{"compound": "orthorhombic La4Au3Al", "space_group": "Pmm2, no. 25", "method": "r²SCAN", "crystal binding energy relative to isolated atoms [eV per atom]": 4.44, "ρ [g/cm³]": 8.66, "formation energy with SOC [eV per atom]": -0.764}
{"compound": "monoclinic K3NpSb2Te6", "space_group": "C2/m, no. 12", "method": "r2SCAN+rVV10", "crystal binding energy relative to isolated atoms [eV per atom]": 3.24, "ρ [g/cm³]": 5.28, "formation energy with SOC [eV per atom]": -0.854}
{"compound": "hexagonal CsNp3O9", "space_group": "P6/mmm, no. 191", "method": "r²SCAN", "crystal binding energy relative to isolated atoms [eV per atom]": 6.03, "ρ [g/cm³]": 7.20, "formation energy with SOC [eV per atom]": -3.059}
{"compound": "SrCa4Zn", "space_group": "P4/mmm", "method": "r²SCAN", "crystal binding energy relative to isolated atoms [eV per atom]": 1.99, "ρ [g/cm³]": 2.26}